Simulation summary

a Nb3Ir contact on ZnO(10-10) was studied in r2SCAN with HSE06 band edges (remark: this method failed its lab check), where its Schottky barrier Φ_n equals -0.14 eV and its Schottky barrier Φ_p equals 2.64 eV. a TiNi contact on c-BN(001) was studied in r2SCAN with HSE06 band edges (remark: this method failed its lab check), where its Schottky barrier Φ_n equals 3.46 eV and its Schottky barrier Φ_p equals 2.32 eV. Within r2SCAN+rVV10 with HSE06 band edges, a PdTe2(0001) contact to HfGeTe4(010) (remark: this method failed a lab check: a barrier's change between two metals on one substrate) is found to have a Schottky barrier Φ_n of 0.645 eV and a Schottky barrier Φ_p of 0.00685 eV. a WSi2 contact on Si(100), with interfacial Mo was studied in r2SCAN with HSE06 band edges (remark: this method failed its lab check), where its Schottky barrier Φ_n equals 0.61 eV and its Schottky barrier Φ_p equals 0.50 eV. Within r2SCAN with HSE06 band edges, an YGa contact on β-Ga2O3(100) (remark: this method failed its lab check) is found to have a Schottky barrier Φ_n of -0.19 eV and a Schottky barrier Φ_p of 4.37 eV. a-Si0.8Ga0.2O1.9 on 1L WS2 was studied in r2SCAN with hybrid band edges (remark: a learned potential made the glass; this method failed its lab check), where its conduction band offset (Si0.8Ga0.2O1.9 minus WS2) equals 1.771 eV and its valence band offset (barrier for holes from WS2 into Si0.8Ga0.2O1.9) equals 4.358 eV. Within r2SCAN+rVV10 with HSE06 band edges, a Zr(10-10) contact to SrAu2O4(100) (remark: this method failed a lab check: a barrier's change between two metals on one substrate) is found to have a Schottky barrier Φ_n of 0.38 eV and a Schottky barrier Φ_p of 2.74 eV. Within r2SCAN with hybrid band edges, a-Ga0.5Si0.5O1.07N0.46 on InSb (remark: a learned potential made the glass; this method failed its lab check) is found to have a conduction band offset (Ga0.5Si0.5O1.07N0.46 minus InSb) of 2.907 eV and a valence band offset (barrier for holes from InSb into Ga0.5Si0.5O1.07N0.46) of 2.369 eV. a NiSb2(101) contact to Rb2HgO2(001) was studied in r2SCAN+rVV10 with HSE06 band edges (remark: this method failed a lab check: a barrier's change between two metals on one substrate), where its Schottky barrier Φ_n equals 2.66 eV and its Schottky barrier Φ_p equals 0.736 eV. a TaMoN(001) contact to cubic CdSe(100) was studied in r2SCAN+rVV10 with HSE06 band edges (remark: this method failed a lab check: a barrier's change between two metals on one substrate), where its Schottky barrier Φ_n equals -0.640 eV and its Schottky barrier Φ_p equals 2.03 eV. an In(110) contact to SrS(100) was studied in r2SCAN+rVV10 with HSE06 band edges (remark: this method failed a lab check: a barrier's change between two metals on one substrate), where its Schottky barrier Φ_n equals 1.25 eV and its Schottky barrier Φ_p equals 2.17 eV. Within HSE, Si in place of Ga at the interface of Pd(001) on GaN(0001) (1.42×10¹⁴ per cm²) (remark: the cell has a built-in field; a lone dopant may differ; an idealized interface; the same calculation in r2SCAN failed its lab check on Si and Ge) is found to have a Schottky barrier height for electrons of 1.13 eV and a Schottky barrier height to p-type material, φ_Bp of 2.06 eV. TiN(001) on LaPO4(010) was studied in r2SCAN+rVV10 with HSE06 band edges, where its Schottky barrier Φ_n equals 2.33 eV. Within r2SCAN+rVV10 with HSE06 band edges, Ag(001) on NaCl(001) is found to have a Schottky barrier Φ_n of 2.62 eV. Experimentally, Ag on NaCl has a Schottky barrier for electrons of 4.3 eV (single crystal, evaporated Ag on cleaved face, from threshold wavelength only, internal photoemission). a Nb3Ge(100) contact to BeO(10-10) was studied in r2SCAN+rVV10 with HSE06 band edges (remark: this method failed a lab check: a barrier's change between two metals on one substrate), where its Schottky barrier Φ_n equals 4.84 eV and its Schottky barrier Φ_p equals 4.76 eV. a TiSi2 contact on Si(100), with interfacial Ga was studied in r2SCAN with HSE06 band edges (remark: this method failed its lab check), where its Schottky barrier Φ_n equals 0.49 eV and its Schottky barrier Φ_p equals 0.63 eV. Within r2SCAN with HSE06 band edges, an YIn contact on diamond(100) (remark: this method failed its lab check) is found to have a Schottky barrier Φ_n of 4.75 eV and a Schottky barrier Φ_p of 0.55 eV. CoAl(110) on Zr-terminated CaZrO3(010) was studied in r2SCAN+rVV10 with HSE06 band edges, where its Schottky barrier Φ_n equals 1.95 eV. Within r2SCAN+rVV10 with HSE06 band edges, a Nb(110) contact to MgO2H2(0001), coincidence cell 2 (remark: this method failed a lab check: a barrier's change between two metals on one substrate) is found to have a Schottky barrier Φ_n of 2.29 eV and a Schottky barrier Φ_p of 4.25 eV. P63/mmc Tc(0001) on P63/mmc Zr2N2S(0001) was studied in r2SCAN+rVV10 with HSE06 band edges (remark: this method failed a lab check: a barrier's change between two metals on one substrate), where its Schottky barrier Φ_n equals -0.10 eV and its Schottky barrier Φ_p equals 1.53 eV. a HfW2(111) contact to InSb(111)A was studied in r2SCAN+rVV10 with HSE06 band edges (remark: this method failed a lab check: a barrier's change between two metals on one substrate), where its Schottky barrier Φ_n equals -0.02 eV. 1T-TaS2/1L MoTe2 was studied in r2SCAN+rVV10 with HSE06 band edges (remark: this method failed a lab check: a barrier's change between two contacts, against spectra), where its Schottky barrier Φ_n equals 1.16 eV and its Schottky barrier Φ_p equals 0.218 eV. a hexagonal NbN(10-10) contact to InSe(0001) (P-6m2) was studied in r2SCAN+rVV10 with HSE06 band edges (remark: this method failed a lab check: a barrier's change between two metals on one substrate), where its Schottky barrier Φ_n equals 0.99 eV and its Schottky barrier Φ_p equals 0.11 eV. Within r2SCAN+rVV10 with HSE06 band edges, Cmcm LaRh(010) on F-43m BN(100) (remark: this method failed a lab check: a barrier's change between two metals on one substrate) is found to have a Schottky barrier Φ_n of 3.87 eV and a Schottky barrier Φ_p of 1.93 eV. a TaB(010) contact to GeAsSe(001) was studied in r2SCAN+rVV10 with HSE06 band edges (remark: this method failed a lab check: a barrier's change between two metals on one substrate), where its Schottky barrier Φ_n equals 1.22 eV and its Schottky barrier Φ_p equals 1.05 eV. a C49-TiSi2 contact on GaAs(110) was studied in r2SCAN with HSE06 band edges (remark: this method failed a lab check: a barrier's change between two contacts on one III–V crystal; this method failed a lab check: a barrier's change between two nitrides or other such compounds on Si or Ge), where its Schottky barrier Φ_n equals 0.373 eV and its Schottky barrier Φ_p equals 0.853 eV. a-Ti0.5Y0.5O1.27N0.32 on 4H-SiC was studied in r2SCAN with hybrid band edges (remark: a learned potential made the glass; this method failed a lab check: barrier for electrons), where its conduction band offset (Ti0.5Y0.5O1.27N0.32 minus 4H-SiC) equals -0.381 eV. Within r2SCAN+rVV10 with HSE06 band edges, a WN(10-10) contact to MoO3(100) (remark: this method failed a lab check: a barrier's change between two metals on one substrate) is found to have a Schottky barrier Φ_n of 0.29 eV and a Schottky barrier Φ_p of 2.91 eV. Within r2SCAN with HSE06 band edges, WN on c-BN(001) (remark: this method failed its lab check) is found to have a Schottky barrier Φ_n of 3.19 eV and a Schottky barrier Φ_p of 2.59 eV. Within r2SCAN+rVV10 with HSE06 band edges, monolayer MoSi2N4 on Mg(0001) (remark: this method failed a lab check: a barrier's change between two contacts, against spectra) is found to have a Schottky barrier Φ_n of 0.155 eV and a Schottky barrier Φ_p of 2.22 eV. Within r2SCAN+rVV10 with HSE06 band edges, a NiB(010) contact to Cu2ZnSiS4(010) (remark: this method failed a lab check: a barrier's change between two metals on one substrate) is found to have a Schottky barrier Φ_n of 1.94 eV and a Schottky barrier Φ_p of 0.764 eV. Within r2SCAN with HSE06 band edges, a HfSi2 contact on InAs(110) (remark: this method failed a lab check: a barrier's change between two contacts on one III–V crystal; this method failed a lab check: a barrier's change between two nitrides or other such compounds on Si or Ge) is found to have a Schottky barrier Φ_n of -0.278 eV and a Schottky barrier Φ_p of 0.528 eV.